Calculations on Sr2SiGeH12 (No. 166) (+1.2% biaxial strain in the (0001) plane) with vdW-DF-cx yield a calculated minimum direct band gap of 2.157 eV. Calculations on CuCeCsS3 (No. 63) with r²SCAN+rVV10 yield a Cs rms displacement from equilibrium along a, ⟨u_a²⟩^(1/2), at 298 K of 0.123 Å, an rms vibrational amplitude of Cs in the b direction at 298 K of 0.120 Å, a u_rms of Cs along c at 298 K of 0.159 Å, a Ce rms displacement from equilibrium along a, ⟨u_a²⟩^(1/2), at 298 K of 0.073 Å, an rms vibrational amplitude of Ce in the b direction at 298 K of 0.108 Å and a u_rms of Ce along c at 298 K of 0.075 Å. With MACE-MPA-0 (machine-learned potential), we obtain for In5P2Bi2Sb (No. 5) (remark: without LO-TO splitting) an ω_max(Γ) of 283 cm^-1. With r²SCAN, we obtain for the (20-1) surface plane of Fe6Ca2SrAs6 (No. 12) a surface ionization potential (IP) of 1.6 eV. Calculations on BiRh7 (No. 225) with r²SCAN yield a nearest-neighbour bond length d(Rh–Bi) of 2.76 Å and a distance between nearest rhodium atoms of 2.76 Å. Calculations on the hydrogen–aluminum complex (H_i–Al_La) in A-La2O3 with HSE06 (remark: shallow levels aren't counted) yield a highest stable charge state of 1 e and a minimum stable charge of -1 e. Calculations on LiHf3O6 (Cm) with AM05 yield a density of electronic states g(E) within roughly 0.2 eV on either side of the Fermi level of 0.340 states/eV per atom. Calculations on Ni5CrP (No. 123) with r²SCAN yield a bulk modulus K of 199 GPa. With r²SCAN, we obtain for CuPt3La2As4 (No. 115) a DOS at the Fermi level (SOC included) of 0.26 per eV per atom. With r²SCAN+U, we obtain for Cu3BiCs2F12 (No. 166) a nearest-neighbour bond length d(Cu–F) of 1.90 Å, a nearest-neighbour bond length d(Bi–F) of 2.15 Å and a nearest-neighbour bond length d(Cs–F) of 3.18 Å. Calculations on Ti3PtC (Imma) with r²SCAN yield an ε2^inter(3 eV) of 17 and an ε2^inter(5 eV) of 12. Calculations on Pt3Mo (No. 139) with r²SCAN+SOC yield a formation energy of -0.3 eV per atom. With HSE06, we obtain for Cs2RhBr6 (Fm-3m) a calculated min. direct gap of 0.88 eV. With r²SCAN, we obtain for Y4GeCSb (Cmcm) an EFG tensor eigenvalue Vzz for Ge of -5.66 ×10²¹ V/m², a ηQ(Ge) of 0.04, a modulus of the germanium nuclear quadrupole coupling e²Qq/h of 26.8 MHz, a frequency of the uppermost Ge NQR line of 4.47 MHz, an EFG tensor eigenvalue Vzz for C of 0.97 ×10²¹ V/m² and a ηQ(C) of 0.00. Calculations on RhSbP (No. 14) with r²SCAN yield an average frequency weighted by the Rh partial VDOS of 198 cm^-1, an average frequency weighted by the Sb partial VDOS of 151 cm^-1 and an average frequency weighted by the P partial VDOS of 325 cm^-1. With r²SCAN, we obtain for AuPtMg4 (No. 123) (remark: metallic, and in good metals electrons carry most of the heat) a Pugh's ductility index (B/G) of 3.21, a longitudinal sound velocity vL of 3.82 km s⁻¹, a shear-wave speed cs of 1.79 km s⁻¹, a Debye sound velocity vD of 2.02 km s⁻¹, a Debye temperature TD of 218 K and a lower limit of lattice thermal conductivity of 0.54 W/(m K). Calculations on BaSbO4B (No. 62) with r²SCAN yield a modulus of rigidity (G) of 26.2 GPa, a Young's modulus (Y) of 67.5 GPa, a Poisson ratio (ν) of 0.29, a calculated density of 5.13 g cm⁻³, a bulk modulus −V(∂P/∂V) of 50.9 GPa and a universal elastic anisotropy index of 2.4. Calculations on BiLaSrBaO6 (No. 7) with HSE06 yield a calculated min. direct gap of 3.95 eV, a calculated electronic band gap Eg with SOC included of 3.75 eV and a calculated minimum direct band gap with spin-orbit coupling of 3.98 eV. With r²SCAN+rVV10, we obtain for Al2Se3 (P3m1) an effective mass of conduction electrons within the a–b plane of 0.32 m_e and an electron mass parallel to the c-axis of 0.52 m_e. With r²SCAN + SOC, we obtain for electron carriers in TiSiO4 (No. 216) an absolute Seebeck coefficient S(T = 900 K) at doping level N = 1e+18 cm⁻³ of -852 μV/K, an absolute Seebeck coefficient S(T = 900 K) at doping level N = 1e+19 cm⁻³ of -654 μV/K, an absolute Seebeck coefficient S(T = 900 K) at doping level N = 1e+20 cm⁻³ of -455 μV/K and an absolute Seebeck coefficient S(T = 900 K) at doping level N = 1e+21 cm⁻³ of -257 μV/K. Calculations on ZnSr2SbP (No. 11) with r²SCAN + SOC yield a valence-band spin-splitting energy of 0.00 meV, a spin-splitting coefficient αVB of 0.00 eV Å, a conduction-band spin splitting of 0.00 meV and a spin-splitting coefficient αCB of 0.00 eV Å. With HSE06 + SOC, we obtain for the GaN/AlN heterojunction on a (10−10) Al0.4375Ga0.5625N substrate a conduction band offset of the second layer with respect to the first layer of 1.175 eV, a calculated energy gap of the first layer of 3.364 eV and a calculated energy gap of the second layer of 5.424 eV. In experiments on the interface of AlN with GaN, the conduction band offset is 1.45 eV (in size, (0001) face, AlN on GaN(0001), photoemission). Calculations on Ni7Pt5 (C222) with r²SCAN yield a DOS at the Fermi level (SOC included) of 0.76 per eV per atom and a cohesive energy Ec including the spin-orbit interaction of 4.88 eV per atom. Calculations on SnCdAg2Se2Te2 (No. 42) with PET-MAD-S 1.6 (machine-learned potential) yield a bulk modulus K of 44 GPa.